Simulation summary

Formula & Space group & Case & Theory & Remark & Result \\
\hline
Sm(SeO$_{3}$)Cl & #62 & fluorine on the oxygen site, 4c (0.25, 0.25, 0.81) & r2SCAN with HSE06 band edges & further charges may be stable & zero-phonon line (ZPL) for electron capture at q = +1 3.27 eV; structural relaxation energy after a defect of charge +1 captures an electron 1.92 eV; avg. phonon energy (e⁻ capture at q = +1) 55 meV; Huang–Rhys factor (lower bound) for electron capture in the +1 charge state 35.1; classical electron capture barrier ΔE$_{b}$ (initial charge +1) 0.24 eV; emission peak energy for radiative electron capture in charge state +1 1.35 eV \\
Zr2NiAl3 & R-3m & (01-12) surface, ending in half a plane of Zr over NiAl & r²SCAN & - & WF 3.68 eV \\
Y$_{3}$Se$_{2}$S & #164 & - & r²SCAN & - & ΔH$_{f}$ -2.09 eV per atom \\
Cs2Cu3SnF12 & R-3m & - & r2SCAN+U & - & per-atom electron population of the occupied Sn(5p) states 0.7; centroid of the occupied Sn 5p PDOS (E$_{VBM}$ = 0) -4.43 eV; per-atom electron population of the occupied F(2p) states 5.7; centroid of the occupied F 2p PDOS (E$_{VBM}$ = 0) -2.86 eV \\
BaZn$_{2}$(PO$_{4}$)$_{2}$ & #148 & - & r²SCAN & - & electric field gradient V$_{zz}$ at Ba 10.5 ×10²¹ V/m²; η of the EFG at Ba 0.00; magnitude of the Ba quadrupole coupling constant 59.8 MHz; maximum barium nuclear quadrupole resonance (NQR) frequency 29.9 MHz; electric field gradient V$_{zz}$ at Zn -1.02 ×10²¹ V/m²; η of the EFG at Zn 0.00 \\
URb$_2$Br$_2$Cl$_4$ & C2/m & - & r2SCAN+U & - & U spin moment magnitude (with SOC) 1.77 μB; net spin magnetisation including spin-orbit coupling 1.90 μB per formula unit \\
ordered Sr$_{0.8}$Ba$_{0.2}$S & #139 & - & WC & - & mean atomic volume 28.0 Å3/atom \\
Ba$_{2}$RhPt$_{3}$Sn$_{4}$ & #115 & - & r²SCAN & - & average volume of barium atoms by Bader partitioning 25.3 Å³; average volume of rhodium atoms by Bader partitioning 22.7 Å³; average volume of platinum atoms by Bader partitioning 27.1 Å³; average volume of tin atoms by Bader partitioning 21.4 Å³ \\
ordered ZrSe$_{1.5}$S$_{1.5}$ & #6 & - & r2SCAN+rVV10 and r2SCAN & - & C44 17.0 GPa; C55 7.1 GPa; C66 30.8 GPa; C15 0.3 GPa; C25 1.3 GPa; C35 2.7 GPa \\
SrAg$_{2}$InF$_{8}$ & #2 & - & r2SCAN with spin–orbit coupling & - & orbital moment of Ag with magnetisation in the [0.07 1 0.99] direction 0.019 μB; orbital moment of Ag with magnetisation in the [−0.45 1 −0.52] direction 0.102 μB \\
ScPtZn (001) & #63 & - & r²SCAN & - & γ$_{surf}$ 1.52 J/m² \\
Ba$_{5}$IrAg$_{2}$ & #15 & - & r²SCAN & - & average volume of barium atoms by Bader partitioning 37.5 Å³; average volume of iridium atoms by Bader partitioning 41.7 Å³; average volume of silver atoms by Bader partitioning 50.8 Å³ \\
CsCoAmS$_{3}$ & #63 & - & r2SCAN+rVV10 & - & per-atom electron population of the occupied Cs(5p) states 6.0; mean energy of the filled cesium 5p states measured from the Fermi level -8.58 eV; per-atom electron population of the occupied Co(3d) states 7.4; mean energy of the filled cobalt 3d states measured from the Fermi level -2.75 eV; per-atom electron population of the occupied Am(6d) states 2.2; per-atom electron population of the occupied Am(5f) states 6.4 \\
CuBe$_{2}$GaTe$_{4}$ & #121 & T = 300 K & r2SCAN+rVV10 & - & median mean free path of heat carriers 160 nm; median group velocity of heat-carrying phonons 2.1 km/s; median relaxation time of heat-carrying phonons 69 ps \\
Rb6BrF5 & C2/m & - & r2SCAN+rVV10 & - & mean atomic volume 24.7 Å3/atom \\
Sn$_{3}$S$_{2}$Se & #71 & - & PBEsol & - & lowest ω$_{opt}$(Γ) (< 0 if imaginary) -40.35 cm-1 \\
Ba$_{3}$Ir(CN)$_{3}$ & #176 & T = 300 K & r²SCAN & - & κ$_{L}$ 2.0 W/mK; monoisotopic lattice thermal conductivity 2.0 W/mK; lattice thermal diffusivity (D$_{lat}$) 1.3 mm²/s; heat capacity at constant volume (C$_{v}$) 1.47 MJ/(m³ K) \\
strontium zinc oxide (SrZnO$_{2}$) & #62 & - & r²SCAN & - & specific heat capacity at 300 K 0.467 J/(g K) \\
strontium hexafluorogermanate (SrGeF$_{6}$) & #225 & -1.2% (111) biaxial strain & DD-r2SCANH+SOC & - & theoretical minimum direct band gap 13.48 eV \\
Mo$_{4}$InAlC$_{2}$ & #187 & - & r²SCAN & - & bare Drude plasma energy 4.66 eV; lowest principal unscreened plasma frequency 1.66 eV; first (lowest) plasmon energy 19.25 eV; solar absorptance at zero transmittance 45 %; light transmittance τ$_{v}$ of a 10 nm layer 35 %; bandwidth of hyperbolic dispersion 0.00 eV \\
In$_{2}$Ga$_{2}$PSb$_{3}$ & #38 & - & MACE-MPA-0 (machine-learned potential) & - & compression modulus 47 GPa \\
ordered In$_{0.4}$Al$_{0.6}$P & #119 & - & PBEsol & - & lowest ω$_{opt}$(Γ) (< 0 if imaginary) 58.16 cm-1; mean high-frequency relative permittivity 9.257; κ$_{l}$,avg (300 K) 26.66 W/mK; κ$_{L}$ perpendicular to c at 300 K 31.86 W/mK; Tr(κ$_{L}$)/3 at 300 K with zero isotopic mass variance 26.71 W/mK; directionally averaged long-wavelength refractive index 3.042 \\
Ti$_{8}$VGe$_{2}$ & #12 & - & r²SCAN & metallic, and in good metals electrons carry most of the heat & ratio of bulk modulus to shear modulus 2.38; longitudinal speed of sound 5.80 km/s; S-wave velocity V$_{S}$ 3.01 km/s; average speed of sound 3.37 km/s; Debye temperature 393 K; minimum phonon thermal conductivity 1.0 W/mK \\
Mg2WMoN4 & Pm & - & r²SCAN & - & magnetization M 0.00 μB per atom \\
SrCu2S2 & Pnma & at 300 K & r²SCAN & - & lattice thermal conductivity (κ$_{l}$) along [100] 1.1 W/mK; LTC along the b-axis 1.5 W/mK; lattice thermal conductivity along [001] 1.1 W/mK \\
chalcopyrite-type zinc silicon phosphide & - & (110) plane strained biaxially by -2.4%, remaining dimensions unchanged & HSE06 & - & mean distance to the closest neighbouring atom 2.245 angstrom; d$_{min}$(Zn–first shell) 2.330 angstrom; d$_{max}$ from Zn to its first coordination shell 2.346 angstrom \\
TiMn$_{3}$Co$_{4}$ & #229 & - & r2SCAN with spin–orbit coupling & - & m$_{orb}$(Ti) for M ∥ a -0.013 μB; m$_{orb}$(Mn) for M ∥ a 0.009 μB; m$_{orb}$(Co) for M ∥ a 0.035 μB \\
Zr$_{3}$Zn$_{2}$In & #123 & - & r²SCAN & - & theoretical band gap E$_{g}$ 0.00 eV \\
hafnium pentatelluride (HfTe$_{5}$) & #63 & - & r2SCAN with spin–orbit coupling & The undoped crystal's own electrons and holes change the coefficient by 10 μV/K or more up to 10¹⁹ per cm³ at 300 K, up to 10²⁰ at 600 K and up to 10²⁰ at 900 K, and the second set's often at heavier doping and lower temperature too. Those values, of which some even have their sign reversed, hang on the gap, and on giving electrons and holes the same relaxation time. r2SCAN can close a real gap. HSE06 gives these bands a gap of 0.06 eV & σ$_{a}$/τ (undoped, 300 K) 4.5 ×10¹⁸ per Ω m s; σ$_{a}$/τ (undoped, 600 K) 16 ×10¹⁸ per Ω m s; σ$_{a}$/τ (undoped, 900 K) 33 ×10¹⁸ per Ω m s; relaxation-time-normalized electrical conductivity of the undoped crystal parallel to the b axis at 300 K 0.089 ×10¹⁸ per Ω m s; relaxation-time-normalized electrical conductivity of the undoped crystal parallel to the b axis at 600 K 0.33 ×10¹⁸ per Ω m s; relaxation-time-normalized electrical conductivity of the undoped crystal parallel to the b axis at 900 K 0.68 ×10¹⁸ per Ω m s \\
In2SnS & I-42d & - & r2SCAN+rVV10 & - & mean atomic volume 30.5 Å3/atom \\
β-gallium oxide & - & $\mathrm{S_{i}}$ diffusion, charge state +2 & HSE06 & this method missed its lab check & E$_{m}$ along [0 1 0] 0.84 eV \\
CaPb$_{4}$Te$_{5}$ & #139 & - & r2SCAN+rVV10 shifted to the HSE06 gap & - & RI (long-wavelength limit) 4.19; electronic part of the relative permittivity (ε$_{el}$) 17.5; refractive index at a wavelength of 589 nm 6.80; birefringence Δn at long wavelengths 0.319; refractive-index anisotropy at 589 nm 1.145; photon energy at which the direct absorption coefficient reaches 1 μm⁻¹ 1.50 eV \\